DFT results

crystal; space group; theory; remark; result
V3CN2; P-3m1; DFT (PBE); -; cell volume V (Z = 1) 53.02 Å³
γ-Rh2SrAs2; -; SevenNet-0 (machine-learned potential); -; "cell volume V 207.6 Å³; number of atoms in the cell 10"
C5P4; R3c; r2SCAN+D3(BJ); -; "cell volume V (hexagonal axes) 1165 Å³; number of atoms in the cell 54"
Ag8Rh; I4/mmm; r2SCAN meta-GGA; -; "cell volume V 303.4 Å³; number of formula units Z 2"
AuGaSiF6; P1; r2SCAN meta-GGA; -; cell volume V (Z = 8) 1133 Å³
CaSr2Ra; P4/mmm; DFT (PBEsol); -; "cell volume V 210.0 Å³; number of formula units Z 1; volume per atom 52.49 Å³"
Au4Se5S; Pmmn; r2SCAN meta-GGA; -; "cell volume V 457.0 Å³; number of atoms in the cell 20"
WNbN2Cl2; Cm; PBE+D3(BJ); -; cell volume V (12 atoms) 180.9 Å³
zinc disulfide (ZnS2); Pa-3; r2SCAN meta-GGA; -; "cell volume V 210.6 Å³; number of formula units Z 4"
HgPbSSe; P2/m; r2SCAN meta-GGA; -; cell volume V (8 atoms) 201.4 Å³
Al2Mn4Bi2PbCaO16; P1; r2SCAN+U+rVV10; -; cell volume V (Z = 1) 314.3 Å³
sulphur (S); R-3m; PBE+D3(BJ); -; "cell volume V (hexagonal axes) 49.29 Å³; number of atoms in the cell 3"
Sn2NaRbO3; R32; HSE06 hybrid DFT; -; "cell volume V (hexagonal axes) 447.7 Å³; number of atoms in the cell 21"
3C-silicon carbide; -; r2SCAN+SOC; -; "cell volume V 82.61 Å³; number of formula units Z 4"
Pd2CoFe5N2; I4/mmm; r2SCAN meta-GGA; -; cell volume V (20 atoms) 226.2 Å³
TiZr2S3Se3; P3m1; DFT-LDA; -; "cell volume V (Z = 1) 189.9 Å³; volume per atom 21.10 Å³"
TlAuSe2; C2; WC; -; cell volume V (8 atoms) 217.2 Å³
PbTi4O9; C2; DFT (PBEsol); -; cell volume V (28 atoms) 377.0 Å³
Sn4Cu15; I-43d; r2SCAN meta-GGA; -; "cell volume V 1049 Å³; number of atoms in the cell 76"
cubic perovskite cesium magnesium fluoride; -; DFT (PBEsol); -; cell volume V (Z = 1) 72.84 Å³
Zn4CdSe4Te; Cm; r2SCAN meta-GGA; -; cell volume V (20 atoms) 499.7 Å³
TaNb3P4; Pmm2; DFT (PBE); -; "cell volume V 128.4 Å³; number of formula units Z 1"
WNbO4; Pmn21; DFT (PBE); -; "cell volume V 139.7 Å³; number of atoms in the cell 12"
CdPb4S2Te3; Cm; PET-MAD-S 1.6 (machine-learned potential); -; "cell volume V 615.1 Å³; number of formula units Z 2"
SrAlH4Cl; P-1; r2SCAN meta-GGA; -; "cell volume V 262.1 Å³; number of atoms in the cell 14; volume per atom 18.72 Å³"
palladium (Pd); -; EAM (force field); -; "cell volume V 58.86 Å³; number of atoms in the cell 4"
Ru2GdSiP; I4mm; r2SCAN meta-GGA; -; cell volume V (Z = 2) 161.9 Å³
ZnSiSbAs; I212121; MACE-MPA-0 (machine-learned potential); -; "cell volume V 403.0 Å³; number of formula units Z 4; volume per atom 25.19 Å³"
gallium(III) chloride (GaCl3); C2/m; BLYP; it relaxed far from the starting structure; "cell volume V (Z = 4) 2097 Å³; volume per atom 131.1 Å³"
TaCo6Ti5; Cmmm; PET-OMat-S (machine-learned potential); -; "cell volume V 324.5 Å³; number of formula units Z 2"
Cu4NbMg; F-43m; vdW-DF-cx; -; "cell volume V 326.9 Å³; number of formula units Z 4; volume per atom 13.62 Å³"
Sn2TiGa3N2; P3m1; HSE06 hybrid DFT; -; cell volume V (8 atoms) 166.6 Å³